Calculated properties

At the r²SCAN+rVV10 level, PdSBr (C2/m) shows a cell volume of 274.1 Å³, a number of atoms in the cell of 12 and a volume per atom of 22.84 Å³. According to SevenNet-0 (machine-learned potential), Ta5BSn3 (P63/mcm) has a conventional cell volume of 322.9 Å³, a number of atoms in the cell of 18 and a volume per atom of 17.94 Å³. According to GGA-PBEsol, KScRu2O6 (potassium scandium ruthenium oxide) (P4/mmm, #123) has a unit cell volume of 113.0 Å³, a number of formula units Z of 1 and a volume per atom of 11.30 Å³. At the HSE06+D3 level, Ag3PS4 (I-42m) shows a unit cell volume of 334.7 Å³ and a number of formula units Z of 2. According to r²SCAN+rVV10, SnTe2S6 (P-3) has a unit cell volume (9 atoms) of 228.0 Å³. At the PET-OMAD-S (machine-learned potential) level, Be2Zn5S4Se3 (R3m) shows a unit cell volume (hexagonal axes, 42 atoms) of 800.3 Å³ and a volume per atom of 19.06 Å³. According to DFT-LDA, magnesium selenide (MgSe) (P6_3mc, #186) has a conventional cell volume (12 atoms) of 311.8 Å³. According to PBE+U, intermetallic Gd3RuRh4 (Cmcm, #63) has a volume of the conventional unit cell (32 atoms) of 615.7 Å³ and a volume per atom of 19.24 Å³.